First-principles data

Task: estimate the DFT (r2SCAN) result for Ba11Gd4O17 [P-1].
Answer: unit cell volume 644.8 Å³ and number of formula units Z 1

Task: estimate the DFT (r2SCAN) result for rhombohedral Sr$_3$GaTe$_4$ (strontium gallium telluride) [R$\bar{3}$m].
Answer: unit cell volume (hexagonal axes) 1805 Å³ and number of formula units Z 6

Q: What does SevenNet-0 (machine-learned potential) give for monoclinic In$_2$AlSb$_3$ (indium aluminum antimonide) [Cm]?
A: The unit cell volume (24 atoms) is 825.4 Å³ and the volume per atom is 34.39 Å³.

Task: estimate the PET-OMAD-S (machine-learned potential) result for rhombohedral Ba$_6$Mo$_3$WO$_{18}$ (barium molybdenum tungsten oxide) [R3].
Answer: unit cell volume (hexagonal axes, 84 atoms) 1214 Å³

Task: estimate the DFT (r2SCAN) result for chalcopyrite CuTlSe$_2$.
Answer: unit cell volume 411.4 Å³ and number of formula units Z 4

Q: What does hybrid DFT (HSE06) give for K2GeI4 [Fmmm]?
A: The unit cell volume (28 atoms) is 1229 Å³ and the volume per atom is 43.89 Å³.

Task: estimate the r2SCAN+rVV10 result for monoclinic Cu$_2$Pt$_3$S$_4$ (copper platinum sulfide) [P2$_1$/c].
Answer: unit cell volume 301.5 Å³ and number of formula units Z 2

Q: What does DFT-PBEsol give for trigonal BaRh$_2$O$_6$ (barium rhodium oxide) [P$\bar{3}$1m]?
A: The unit cell volume (Z = 1) is 131.2 Å³.

Task: estimate the Stillinger-Weber (force field) result for rhombohedral Zn$_2$STe [R3m].
Answer: unit cell volume (hexagonal axes) 870.2 Å³ and number of formula units Z 9

Q: What does DFT (r2SCAN) give for rhombohedral CsPd$_2$Te$_3$ (cesium palladium telluride) [R$\bar{3}$m]?
A: The unit cell volume (hexagonal axes) is 1215 Å³, the number of formula units Z is 6 and the volume per atom is 33.76 Å³.

Q: What does RPBE give for MgN2 [I4/mmm]?
A: The unit cell volume (Z = 2) is 63.21 Å³ and the volume per atom is 10.54 Å³.

Task: estimate the DFT (LDA) result for Ga2AlP2As [Cm].
Answer: unit cell volume (12 atoms) 249.6 Å³ and volume per atom 20.80 Å³